DFT results

Formula & Space group & Theory & Remark & Unit cell volume [Å³] & Number of atoms in the cell & Volume per atom [Å³] \\
\hline
NaAgAlF6 & C2 & SevenNet-l3i5 (machine-learned potential) & doubtful & 250.9 & 18 & 13.94 \\